First-principles data

Crystal, Symmetry, Theory, Result, expt.
bromine nitrate, #19, r2SCAN and r2SCAN+rVV10, refractive index for polarisation parallel to the a-axis 1.564; refractive index nb (E ∥ b) 1.533; index of refraction for c-polarized light 2.403, -
CsErS4Si, #19, r2SCAN and r2SCAN+rVV10, refractive index for polarisation parallel to the a-axis 2.159; refractive index nb (E ∥ b) 2.119; index of refraction for c-polarized light 1.953, -
MgMoTeO6, P21212, r2SCAN, refractive index for polarisation parallel to the a-axis 2.110; refractive index nb (E ∥ b) 2.178; index of refraction for c-polarized light 1.866, -
Be2SeS, P-4m2, r2SCAN, refractive index n⊥ for polarisation normal to c 2.295; index of refraction for c-polarized light 2.295, -
indium oxyhydroxide, #31, r2SCAN, refractive index for polarisation parallel to the a-axis 1.969; refractive index nb (E ∥ b) 1.952; index of refraction for c-polarized light 1.965, -
Ba2MgSbAs, Cmc21, r2SCAN, refractive index for polarisation parallel to the a-axis 2.952; refractive index nb (E ∥ b) 2.861; index of refraction for c-polarized light 2.896, -
B2BaH14N2, #30, r2SCAN and r2SCAN+rVV10, refractive index for polarisation parallel to the a-axis 1.573; refractive index nb (E ∥ b) 1.582; index of refraction for c-polarized light 1.581, -
H12Li4N6Zn, #20, r2SCAN, refractive index for polarisation parallel to the a-axis 1.622; refractive index nb (E ∥ b) 1.686; index of refraction for c-polarized light 1.623, -
BiGaO2S, #99, r2SCAN, refractive index n⊥ for polarisation normal to c 2.618; index of refraction for c-polarized light 2.362, -
AgInSe4Sn, #82, r2SCAN and r2SCAN+rVV10, refractive index n⊥ for polarisation normal to c 2.797; index of refraction for c-polarized light 2.817, -
germanium monoxide, #31, r2SCAN, refractive index for polarisation parallel to the a-axis 2.581; refractive index nb (E ∥ b) 2.320; index of refraction for c-polarized light 2.560, GeO (amorphous): refractive index = 1.78
MgCdSe2, P3m1, r2SCAN, refractive index n⊥ for polarisation normal to c 2.271; index of refraction for c-polarized light 2.273, -
HfTiO4, I-4m2, r2SCAN, refractive index n⊥ for polarisation normal to c 2.263; index of refraction for c-polarized light 2.141, "HfTiO4 (orthorhombic, Pbcn): refractive index = 2.08 (film, at 550 nm, as deposited, XPS Hf:Ti 0.48:0.52), refractive index = 2.2 (film, at 550 nm, annealed, XPS Hf:Ti 0.38:0.62)"
BaBi2Al2O7, R32, r2SCAN, refractive index n⊥ for polarisation normal to c 1.876; index of refraction for c-polarized light 1.755, -
germanium dioxide, #119, r2SCAN, refractive index n⊥ for polarisation normal to c 1.581; index of refraction for c-polarized light 1.578, "GeO2 (α-quartz type, P3121): refractive index = 1.695 (in the basal plane), refractive index = 1.735 (along c)"
CaO6TeZn2, #146, r2SCAN, refractive index n⊥ for polarisation normal to c 1.966; index of refraction for c-polarized light 1.925, -